DFT results

With DFT-r2SCAN, we obtain for V5Se4 (space group C2/m) (at 600 K) a third-order force as a percentage of the second-order force for classical thermal displacements of 24, a four-phonon share of heat-carrying phonon scattering in per cent of 7 and a 100 × κC/(κP + κC) of 4. With PET-OMat-S (machine-learned potential), we obtain for tetragonal intermetallic Cu5Pd (space group P4/mmm) a ΔEf of -0.04 eV atom⁻¹. With r2SCAN+rVV10, we obtain for Mo2Te3 (space group C2/c) a density of 7.17 g/cm3, a decomposition energy (negative if stable) of 43 meV/atom, a cohesive energy (E_coh) of 4.16 eV atom⁻¹ and a DOS(EF) of 0.37 per eV per atom. Calculations on orthorhombic intermetallic WMo2Cr3 (space group Cmmm) with DFT-r2SCAN yield a distance between the nearest molybdenum and chromium atoms of 2.60 Å and a distance between the nearest tungsten and chromium atoms of 2.61 Å. With r2SCAN+rVV10 with HSE06 band edges, we obtain for Rh (111) on ScPO4 (100) an electron barrier height of 2.49 eV. Calculations on hexagonal V3AsTe3 (space group P63/m) with r2SCAN with spin–orbit coupling yield an orbital moment μL of V for spins parallel to the a axis of -0.002 μ_B. Calculations on monoclinic Al2MnNiBe2O8 (space group P21/c) with r2SCAN+U (remark: the magnetic order is undecided) yield a highest magnetic moment on any atom of 2.64 μ_B, a μ_0M_s of 0.10 T and a ferromagnetic stabilization energy relative to the lowest competing magnetic order of -7.5 meV per magnetic atom. With PBEsol+DMFT, we obtain for manganese on the scandium site (Mn_{Sc}) (14-fold site) in orthorhombic scandium germanide (Sc5Ge3) (space group Fmmm) (substitution level 1/20) a largest lasting magnetic moment of any d shell in the paramagnetic regime of 3.495 μ_B and a largest equal-time local magnetic moment of any d shell of 3.640 μ_B.